TiTa2V3N6 (space group P3m1) by r2SCAN+D3(BJ) => unit cell volume 112.9 Å³, number of atoms in the cell 12, volume per atom 9.406 Å³
Ag2Ge4O9 (space group Pca2_1) by HISS => unit cell volume (Z = 4) 746.8 Å³, volume per atom 12.45 Å³
HfPtAu (space group P4/nmm) by DFT-r2SCAN => unit cell volume (6 atoms) 106.6 Å³
Hg2MgSe2Te (space group I-4m2) by DFT-PBEsol => volume of the unit cell 356.0 Å³, number of atoms in the cell 12
Ba4O3F2 (space group C2/m) by DFT-r2SCAN => unit cell volume (18 atoms) 422.1 Å³, volume per atom 23.45 Å³
Co3Si5 (space group C2/m) by DFT-r2SCAN => unit cell volume (Z = 8) 761.0 Å³
SrGa2 (space group P6/mmm) by DFT-PBEsol => unit cell volume 75.95 Å³, number of formula units Z 1, volume per atom 25.32 Å³
HfW2Si6 (space group C222) by PET-OMat-S (machine-learned potential) => cell volume V (Z = 2) 258.6 Å³
InB6As7 (space group Fmm2) by PBE+D3(BJ) => cell volume V (56 atoms) 1063 Å³
Ru2VSb (space group Fm-3m) by DFT-r2SCAN => unit cell volume (16 atoms) 241.0 Å³, volume per atom 15.06 Å³
InAlGa2O6 (space group R3) by DFT (LDA) => conventional cell volume (hexagonal axes) 298.7 Å³, number of formula units Z 3, volume per atom 9.957 Å³
WMoS3Se (space group P3m1) by GFN1-xTB (tight binding) (remark: doubtful: it relaxed to a cell whose proportions differ from the given one's by over 8%) => cell volume 106.4 Å³, number of atoms in the cell 6
NiCo3Al2 (space group P4/mmm) by HSE12s (remark: doubtful: the cell isn't fully relaxed) => volume of the unit cell 79.42 Å³, number of formula units Z 1
Hg2GaTe3I (space group Pmn2_1) by r2SCAN+rVV10 => volume of the unit cell (14 atoms) 484.8 Å³, volume per atom 34.63 Å³
Si6Sn2CGe3 (space group Fmm2) by DFT-r2SCAN => cell volume (Z = 4) 1041 Å³
spinel MgRh2O4 by DFT-r2SCAN => volume of the unit cell (Z = 8) 623.8 Å³